crystal  space group  theory  remark  energy of formation [eV/atom]
NbIn  #166  r²SCAN  -  0.20
Cd2ZnO3  Cc  r²SCAN+D4  doubtful: it includes the strain energy of another functional's geometry  -1.34
Cd2MgAsClI2  Pm, #6  GGA-PBEsol  -  -0.76
Ca2AuCu3  Cm  r²SCAN+SOC  -  -0.30